Computed values

Within r²SCAN+rVV10, BePtSe3 [C2/m, #12] is found to have a unit cell volume (Z = 4) of 420.2 Å³.